{"compound": "Hg3Zn3SSe5", "space_group": "P3m1", "system": "(0001) biaxial strain, ε = +3.6%", "method": "GAM", "strain energy [meV per atom]": 15.54, "mean biaxial stress (tension positive) [GPa]": 2.432}
{"compound": "Ta2Co", "space_group": "I4/mcm", "system": "(001) biaxial strain, ε = -2%", "method": "EAM (force field)", "strain energy [meV per atom]": 9.512, "mean biaxial stress (tension positive) [GPa]": -4.779}